Simulation summary

When the yttrium gallium germanide Y$_{3}$GaGe in Cmmm, orthorhombic is calculated with r²SCAN, the magnetic moment is 0.00 μB/formula unit.
When the potassium sodium hydride KNaH$_{2}$ in I4$_{1}$/amd, tetragonal is calculated with r2SCAN+rVV10, the net moment per formula unit is 0.00 μB.